{"compound": "C9H3DyO6", "space_group": "P4322", "method": "HSE06", "remark": "4f levels left out", "computed Eg [eV]": 4.93}
{"compound": "LaAl3B4O12", "space_group": "R32", "method": "HSE06", "computed Eg [eV]": 7.10}